Calculated properties

| Formula | Space group | Method | Remark | Result |
|---|---|---|---|---|
| Ba3MgTa2O9 | P-3m1 | HSE06 | - | total magnetic moment 0.00 μB per formula unit |
| BaCeN2 | P63/mmc | r2SCAN | - | net moment per formula unit 0.00 μB |
| Ru₂MgO₆ | P4₂/mnm, tetragonal | r2SCAN | - | total spin moment 0.00 μB per formula unit |
| Mn₃S₂Se | P6₃mc, hexagonal | revTPSS | another spin order may be lower | net moment 15.0 μB/formula unit |
| B2 RuGa | Pm-3m | BEEF-vdW | - | magnetic moment per formula unit 0.00 μB |
| CaGa2O4 | Fd-3m | r2SCAN | - | total magnetic moment per formula unit 0.00 μB |
| CoPt2Ni | P-1 | PBEsol | another spin order may be lower | total magnetic moment 3.13 μB/formula unit |
| Mo₂BaO₄ | Imma, orthorhombic | WC | - | total magnetic moment per formula unit 0.00 μB |
| AlMnH₆ | R-3, rhombohedral | PBEsol+SOC | another spin order may be lower | total spin moment per formula unit 2.08 μB |
| Co₂LuNaF₈ | I422, tetragonal | r2SCAN | - | total magnetic moment 0.00 μB per formula unit |
| CrRuLaSi₂ | I-4m2, tetragonal | HSE12s | another spin order may be lower | total spin moment 2.74 μB/formula unit |
| TlGaCl6 | P-1 | r2SCAN+rVV10 | - | total magnetic moment 0.00 μB/formula unit |
| Pd₂CuV | I-4m2, tetragonal | PBEsol+SOC | another spin order may be lower | total spin moment 1.14 μB per formula unit |
| Ni₃O₄H | Imma, orthorhombic | r2SCAN+U | - | total spin moment per formula unit 0.00 μB |
| YAsSe | Pnma | r2SCAN | - | net moment per formula unit 0.00 μB |
| PdZr₂Th | Cmcm, orthorhombic | r2SCAN | - | net moment per formula unit 0.00 μB |